{"compound": "monoclinic MgV₆O₁₅", "space_group": "Cm", "method": "r²SCAN+U", "atomic volume [Å³/atom]": 12.2}
{"compound": "orthorhombic Cs₂RbGaSb₂", "space_group": "Ibam", "method": "r²SCAN+rVV10", "minimum gallium–antimony bond distance d_min [Å]": 2.76, "minimum rubidium–antimony bond distance d_min [Å]": 3.60, "minimum cesium–antimony bond distance d_min [Å]": 3.68}
{"compound": "monoclinic Cu₂SnI₄", "space_group": "C2/m", "method": "r²SCAN+rVV10", "Cu 3d orbital occupancy per atom": 9.8, "centre of gravity of the occupied Cu 3d states with respect to the top of the valence band [eV]": -1.59, "Sn 5s orbital occupancy per atom": 2.0, "centre of gravity of the occupied Sn 5s states with respect to the top of the valence band [eV]": -5.92, "Sn 5p orbital occupancy per atom": 1.7, "I 5p orbital occupancy per atom": 5.3}
{"compound": "monoclinic SrMn₃P₂", "space_group": "C2/m", "method": "DFT (r2SCAN)", "shear modulus G [GPa]": 31.3, "modulus of elasticity [GPa]": 76.5, "transverse contraction ratio": 0.22, "mass density [g/cm^3]": 4.73, "bulk modulus (K) [GPa]": 35.3, "universal anisotropy": 3.4}
{"compound": "monoclinic C₁₂H₈MnN₂O₄", "space_group": "C2/c", "method": "r²SCAN+rVV10", "mean-field estimate of the ordering temperature [K]": 13, "Weiss temperature [K]": -12, "magnon bandwidth [meV]": 1.3, "speed of the fastest magnons [km s⁻¹]": 0.86, "minimum spin-wave velocity [km s⁻¹]": 0.05}
{"compound": "monoclinic boron carbide (B₄C)", "space_group": "Cm", "system": "As incorporated on the C sublattice (As_C), site 2a at 0.2 0 0.99", "method": "hybrid DFT (HSE06)", "(+1/-1) thermodynamic transition level above the valence band edge [eV]": 3.19, "(+1/-1) thermodynamic transition level below the conduction band edge [eV]": 0.60}
{"compound": "Tl4V2O7", "space_group": "P-3m1", "method": "DFT (r2SCAN)", "stiffness coefficient c11 [GPa]": 59.0, "stiffness coefficient c12 [GPa]": 35.9, "stiffness coefficient c13 [GPa]": 19.5, "stiffness coefficient c33 [GPa]": 63.5, "stiffness coefficient c44 [GPa]": 14.1, "stiffness coefficient c14 [GPa]": 2.3}
{"compound": "tetragonal Nb₅MoSn₂", "space_group": "P4̄m2", "method": "DFT (r2SCAN)", "DOS at the Fermi level (SOC included) [per eV per atom]": 1.08}